First-principles data

C₁₂H₂₅Cl₃CuN₄ in R3, rhombohedral by HSE06 hybrid DFT -> theoretical minimum vertical gap between the valence and conduction bands 3.31 eV
MoFe3 in P4/mmm by r2SCAN meta-GGA -> interband ε2 at 3 eV 24, interband ε2 at 5 eV 9.2
Cu₅Zn₂Ge in I4/mmm, tetragonal by r2SCAN meta-GGA -> hyperbolic bandwidth 0.00 eV, absorptive part ε2 of the interband dielectric function averaged from 800 to 2500 nm 25
WO₃ in Pbcn, orthorhombic, -1% (001) biaxial strain by HSEsol -> theoretical lowest direct band-gap energy E_dir 2.746 eV; vs measured: unstrained WO3 (P21/c): smallest direct gap = 3.5 eV (direct optical gap, photoelectrochemical)
V₃Mn₃Si₂ (134̄1) in R32, rhombohedral by r2SCAN meta-GGA -> surface energy 2.31 J/m2
Tl₂CrPuS₄ in P2/m, monoclinic by r2SCAN meta-GGA -> μ0M 0.48 T, spin polarization of the density of states at the Fermi level 100 %
beta-LaB₅O₉, temp. 300 K by r2SCAN meta-GGA -> upper cut-off frequency enclosing 50% of the integrated spectral thermal conductivity κ(ω) 62 cm⁻¹, upper cut-off frequency enclosing 90% of the integrated spectral thermal conductivity κ(ω) 281 cm⁻¹
LiAc₃B₂O₈ in P3̄m1, trigonal by r2SCAN meta-GGA -> average Bader volume of Li 3.0 Å³, average Bader volume of Ac 19.8 Å³, average Bader volume of B 1.2 Å³, average Bader volume of O 12.8 Å³
AgCrTeO₆ in Cc, monoclinic by r2SCAN meta-GGA -> average vibrational frequency of the silver atoms 130 cm⁻¹, average vibrational frequency of the chromium atoms 326 cm⁻¹, average vibrational frequency of the tellurium atoms 233 cm⁻¹, average vibrational frequency of the oxygen atoms 454 cm⁻¹
o-HfO₂ in Pca2₁, orthorhombic, strained +1.2% in shear between [100] and [010] by r2SCAN meta-GGA -> low-frequency dielectric constant 21.7; vs measured: HfO2 (orthorhombic ferroelectric, Pca21): static permittivity = 30 (approximate value, polycrystalline film)
osmium (0001) on top of lithium tantalate (101̄0) (lithium niobate structure) by r2SCAN+rVV10 with HSE06 band edges -> n-type Schottky barrier height 1.64 eV
Mg₄SnSb in P4/mmm, tetragonal by r2SCAN meta-GGA -> Sb-site Vzz -0.70 ×10²¹ V/m², Sb quadrupolar asymmetry parameter ηQ 0.00, modulus of the antimony nuclear quadrupole coupling e²Qq/h 9.23 MHz, highest pure quadrupole resonance frequency of antimony 2.77 MHz